Simulation summary

## Nb2MnIr3 (space group P2/m)
DFT-PBEsol results
remark: doubtful: it relaxed to a cell whose proportions differ from the given one's by over 8%
volume of the conventional unit cell (6 atoms): 87.21 Å³
volume per atom: 14.54 Å³

## CsBrCl2 (space group P63/mmc)
DFT-r2SCAN results
volume of the conventional unit cell (Z = 2): 408.5 Å³

## lithium peroxide (LiO) (space group #189)
DFT-PBEsol results
volume of the conventional unit cell (12 atoms): 96.64 Å³

## Mg2Hg2ZnTe5 (space group R3m)
PET-OMat-S (machine-learned potential) results
volume of the conventional unit cell (hexagonal axes): 1035 Å³
number of formula units Z: 3

## NbRu<sub>2</sub>Mn (space group #225)
DFT-PBEsol results
volume of the conventional unit cell: 229.1 Å³
number of formula units Z: 4

## Mg3Ge (space group Fm-3m)
DFT-r2SCAN results
volume of the conventional unit cell (16 atoms): 331.0 Å³

## Cs4SnS4 (space group P-43m)
PET-MAD-S 1.6 (machine-learned potential) results
volume of the conventional unit cell (9 atoms): 345.3 Å³

## TeSeO4 (space group Pmc21)
SCAN+rVV10 results
volume of the conventional unit cell (Z = 2): 171.6 Å³

## AlInN2 (space group P3m1)
MACE-MPA-0 (machine-learned potential) results
volume of the conventional unit cell: 52.61 Å³
number of formula units Z: 1
volume per atom: 13.15 Å³

## Li<sub>2</sub>SnGeS<sub>4</sub> (space group #8)
DFT-r2SCAN results
volume of the conventional unit cell: 345.3 Å³
number of formula units Z: 2
volume per atom: 21.58 Å³

## Ti<sub>2</sub>AlC MAX phase
MACE-MPA-0 (machine-learned potential) results
volume of the conventional unit cell: 110.8 Å³
number of atoms in the cell: 8

## LaLiSTe (space group #166)
r²SCAN+SOC results
volume of the conventional unit cell (hexagonal axes, Z = 6): 670.1 Å³
volume per atom: 27.92 Å³

## SiWO<sub>4</sub> (space group #65)
DFT-r2SCAN results
volume of the conventional unit cell: 112.0 Å³
number of atoms in the cell: 12

## Tl<sub>3</sub>MnSb<sub>2</sub>S<sub>6</sub> (space group #2)
DFT-r2SCAN results
volume of the conventional unit cell: 300.8 Å³
number of formula units Z: 1

## SnSi3C2Ge2 (space group Cm)
DFT-PBE results
volume of the conventional unit cell: 273.6 Å³
number of formula units Z: 2

## Cd<sub>2</sub>Sn<sub>4</sub>SeS<sub>5</sub> (space group #38)
rev-vdW-DF2 results
volume of the conventional unit cell: 574.6 Å³
number of formula units Z: 2

## NaCuO2 (space group Cmcm)
r²SCAN+U results
volume of the conventional unit cell (16 atoms): 206.1 Å³

## BiTeS (space group #12)
DFT-PBEsol results
volume of the conventional unit cell: 361.8 Å³
number of formula units Z: 4
volume per atom: 30.15 Å³

## Y<sub>3</sub>Pd<sub>2</sub>Cu (space group #123)
PET-OMat-S (machine-learned potential) results
volume of the conventional unit cell: 129.0 Å³
number of atoms in the cell: 6

## BaSrCuMgO2SeF (space group P4/nmm)
HSE06+D3 results
volume of the conventional unit cell: 252.3 Å³
number of formula units Z: 2

## TaNb<sub>4</sub>P<sub>5</sub> (space group #187)
DFT-PBEsol results
volume of the conventional unit cell: 155.6 Å³
number of formula units Z: 1

## Mn<sub>2</sub>Ag<sub>2</sub>AsS<sub>6</sub> (space group #12)
DFT-PBEsol results
remark: not the ground state
volume of the conventional unit cell (Z = 2): 419.2 Å³

## BaTiB2O6 (space group Pmn21)
DFT-r2SCAN results
volume of the conventional unit cell (Z = 2): 254.0 Å³

## Sr<sub>2</sub>NiAg (space group #38)
DFT-r2SCAN results
volume of the conventional unit cell (Z = 2): 228.2 Å³
volume per atom: 28.53 Å³